{"compound": "SrLaPt2P2", "space_group": "No. 187", "method": "r2SCAN", "average surface energy γ_avg of the Wulff particle [J m-2]": 0.96, "ECS flatness": 1.08, "Wulff shape elongation": 1, "Wadell sphericity of the Wulff polyhedron": 0.91, "formation energy E_f of 5 nm NPs [eV atom⁻¹]": -1.235}